SrRhAl4Si2 (P4/mmm, no. 123) was studied in r²SCAN, where its lowest optical phonon at the zone centre (negative if imaginary) equals 102.6 cm⁻¹, its mean linear thermal expansion coefficient at 300 K equals 10.47 10⁻⁶/K, its mean Grüneisen parameter at 300 K equals 1.485, its heat capacity at constant pressure at 300 K equals 181.52 J/(mol K) and its entropy at 298.15 K equals 204.56 J/(mol K).

V3Ni (Pm-3n, no. 223) was studied in r²SCAN, where its lowest optical phonon at the zone centre (negative if imaginary) equals 144.0 cm⁻¹, its mean linear thermal expansion coefficient at 300 K equals 7.159 10⁻⁶/K, its mean Grüneisen parameter at 300 K equals 1.472, its heat capacity at constant pressure at 300 K equals 95.44 J/(mol K) and its entropy at 298.15 K equals 108.12 J/(mol K).

WNi2 (P6/mmm, no. 191) was studied in r²SCAN, where its lowest optical phonon at the zone centre (negative if imaginary) equals 91.13 cm⁻¹, its mean linear thermal expansion coefficient at 300 K equals 7.911 10⁻⁶/K, its thermal expansion coefficient across the c axis at 300 K equals 8.317 10⁻⁶/K, its thermal expansion coefficient along the c axis at 300 K equals 7.101 10⁻⁶/K, its mean Grüneisen parameter at 300 K equals 2.024 and its heat capacity at constant pressure at 300 K equals 71.55 J/(mol K).

Within PBEsol, AgIn3As2Te2 (P-4m2, no. 115) is found to have a lowest optical phonon at the zone centre (negative if imaginary) of 28.35 cm⁻¹, a mean linear thermal expansion coefficient at 300 K of 5.183 10⁻⁶/K, a mean Grüneisen parameter at 300 K of 0.589, a heat capacity at constant pressure at 300 K of 193.12 J/(mol K) and an entropy at 298.15 K of 345.68 J/(mol K).